According to r²SCAN, the (010) surface of CaP4O11 in P21/c (ending in O over O, O, O, P and P, from the bulk band edges) has a CBM depth below vacuum of 2.84 eV. At the HSE level, a (010)-oriented film of Cs2Se (thickness: approx. 10 Å) shows a CBM depth below vacuum of 0.86 eV. At the r²SCAN+rVV10 level, the (210) surface of In3GaSb4 in P-43m (ending in half a plane of InGa over Sb, from the bulk band edges) shows a CBM depth below vacuum of 4.42 eV. According to HSE, the (10-10) surface of CaCO3 in P321 (ending in O over CaCO, from the bulk band edges) has a CBM depth below vacuum of 1.23 eV. According to r²SCAN+rVV10, the (100) surface of sulvanite Cu3NbTe4 in P-43m (ending in half a plane of Cu over 2 Te, from the bulk band edges) has a CBM depth below vacuum of 3.47 eV. According to HSE, the (001) face of K4(H6TeO6)(P4O12)·2H2O in C2/c (2 H termination above HO2 (out of KH2O3), O and Te, from the bulk band edges) has a CBM depth below vacuum of 1.80 eV. According to r²SCAN, the (001) surface of La2NiRuO6 in P21/c (ending in La2O2 over 2 O, from the bulk band edges) has a CBM depth below vacuum of 2.08 eV. According to HSE, the (110) surface of AgGaTeSe in Cc (ending in Se over Ga, from the bulk band edges) has a CBM depth below vacuum of 4.54 eV. According to r²SCAN, the (010) face of ordered Sc0.4In0.4Ga0.2N in Immm (6.8 Å thin film) has a CBM depth below vacuum of 3.27 eV. At the LDA level, the (100) surface of CaAuBiSe3 in P21/m (15.1 Å film) shows a CBM depth below vacuum of 4.60 eV. At the HSE level, the (010) face of Tl2AlF5 in Cmcm (half a layer of Tl termination above F, from the bulk band edges) shows a CBM depth below vacuum of 1.92 eV. At the HSEsol level, the (11-20) face of TlCdSbCl6 in P312 (6.8 Å thin film) shows a CBM depth below vacuum of 3.29 eV. At the r²SCAN+rVV10 level, the (101) face of KAlTe2 in I4/mcm (Te termination above KAl, from the bulk band edges) shows a CBM depth below vacuum of 2.98 eV. At the HSE level, the (101) face of MgGa2SiN4 in I-42m (half a layer of Mg termination above N, from the bulk band edges) shows a CBM depth below vacuum of 1.88 eV. When V2O5 (Pmmn) is measured, the surface electron affinity is 6.46 eV. According to HSE, the (011) surface of V2O5 in Pnma (ending in O over V, from the bulk band edges) has a CBM depth below vacuum of 6.01 eV. At the r²SCAN level, the (112) surface of LiBiF4 in I41/a (ending in F over 2 F, from the bulk band edges) shows a CBM depth below vacuum of 2.45 eV. According to HSE06@PBE, the (11-20) face of ordered In0.5Ga0.5P in P3m1 (6.0 Å thin film) has a CBM depth below vacuum of 4.18 eV. At the HSE level, the (001) surface of C5H16Cl2MgO9P2 in P-1 (ending in H over half a plane of H and H, from the bulk band edges) shows a CBM depth below vacuum of 0.98 eV. At the HISS level, the (11-20) face of Al4NP3 in R3m (7.4 Å thin film) shows a CBM depth below vacuum of 3.81 eV. According to r²SCAN, the (001) surface of Ba2GdNbO6 in I4/m (ending in O over 2 Ba, from the bulk band edges) has a CBM depth below vacuum of 0.62 eV. According to HSE, the (10-10) face of KNiCl3 in P63cm (Cl termination above KNiCl, from the bulk band edges) has a CBM depth below vacuum of 3.50 eV. At the r²SCAN+U level, the (100) face of cobalt blue (CoAl2O4) (half a layer of Co termination above 2 O, from the bulk band edges) shows a CBM depth below vacuum of 1.60 eV. According to MS1, the (010) surface of Cs2CaCd2S4 in C2/m (8.4 Å film) has a CBM depth below vacuum of 2.28 eV. According to GGA-PBEsol, the (100) face of KAgSe in P4/nmm (4.4 Å thin film) has a CBM depth below vacuum of 2.04 eV.